First-principles data

formula, symmetry, functional, result
N4 Ti6 Zn1, P6₃/mmc, r²SCAN, mean atomic volume 12 Å³ per atom
Ca1 Cu4 La2 Si4, Immm, r²SCAN, magnitude of the La quadrupole coupling constant 26.2 MHz; highest ν_NQR(La) 5.62 MHz